With r²SCAN, we obtain for YScPt (P-62m) a DOS(EF) of 1.03 per eV per atom.
Calculations on Ta2Cr3Si (R-3m) with r²SCAN yield a DOS(EF) of 0.33 per eV per atom.
With r²SCAN, we obtain for Sc3Ag2Al4 (C2/m) a DOS(EF) of 0.61 per eV per atom.
With r²SCAN, we obtain for Sc2GeSe (R-3m) a DOS(EF) of 0.15 per eV per atom.
Calculations on Nb4ZnC3 (P6_3/mmc) with r²SCAN yield a DOS(EF) of 0.16 per eV per atom.
Calculations on BaZrSb2 (R-3m) with r²SCAN+rVV10 yield a DOS(EF) of 0.19 per eV per atom.
Calculations on TiFeNiZn (F-43m) with r²SCAN yield a DOS(EF) of 0.61 per eV per atom.
With r²SCAN, we obtain for Zr10Zn3Bi3 (P-62m) a DOS(EF) of 0.34 per eV per atom.
Calculations on gadolinium tetraboride (P4/mbm) with r²SCAN yield a DOS(EF) of 0.097 per eV per atom.
Calculations on PtAg6Au5 (Immm) with r²SCAN yield a DOS(EF) of 0.23 per eV per atom.
Calculations on Rh2VAl (P4/mmm) with r²SCAN yield a DOS(EF) of 0.45 per eV per atom.
Calculations on Ag8Ge (I4/mmm) with r²SCAN yield a DOS(EF) of 0.25 per eV per atom.
Calculations on BaPdPtAu3 (P-6m2) with r²SCAN yield a DOS(EF) of 0.27 per eV per atom.
Calculations on MgRh2As (P4/mmm) with r²SCAN yield a DOS(EF) of 0.34 per eV per atom.
With r²SCAN, we obtain for Sr2Zn3Sn5 (Ibam) a DOS(EF) of 0.27 per eV per atom.
With r²SCAN, we obtain for Y2Pt3AgGe4 (P-4m2) a DOS(EF) of 0.43 per eV per atom.